First-principles data

Compound & Space group & Theory & Electronic density of states at the Fermi level N(E$_{F}$) [per eV per atom] \\
\hline
In$_{4}$Pt$_{2}$Ni & R-3m & DFT (r2SCAN) & 0.52 \\